DyAgGe (P-62m) by r2SCAN meta-GGA -> convex hull distance ΔE_hull 0.0 meV per atom, DOS(EF) 0.10 per eV per atom, Sommerfeld parameter γ from the bare DOS at EF 0.69 mJ/(mol K²), density 9.27 g/cc
KAgZrTeSe2 (P21/m) by r2SCAN+rVV10 -> convex hull distance ΔE_hull 0.0 meV per atom, E_coh 4.18 eV/atom, DOS(EF) 0.03 per eV per atom, Sommerfeld parameter γ from the bare DOS at EF 0.42 mJ/(mol K²), density 5.40 g/cc, ΔEf with SOC -1.184 eV/atom
Mo3W3Si2 (R32), 1 + 1 superlattice by PBEsol+DMFT -> Sommerfeld coefficient 8.928 mJ/(mol K²)
Na3BiO4 (P2/c) by a learned potential, harmonic, at constant volume, without any electrons' part, on a structure that the potential relaxed and DFT didn't -> harmonic vibrational heat capacity at T = 298 K using a machine-learning force field (MLFF) 165.6 J/(mol K)